With r2SCAN and r2SCAN+rVV10, we obtain for ordered Hg₀.₅Zn₀.₅Te [Pmn2₁, no. 31] a static k value of 15.5.
Calculations on diamond (carbon) (-3% isotropic strain within the (110) plane) with DFT-PBEsol yield a static k value of 5.8. In the lab, unstrained C (diamond, Fd-3m) shows a static permittivity of 5.5 (298 K).
Calculations on U₂SiO₈·2H₂O [Fddd, no. 70] with DFT-r2SCAN yield a static k value of 11.2.
Calculations on TaCrCa₂O₆ [C2/m, no. 12] with r2SCAN+U and HSE06 yield a static k value of 23.4.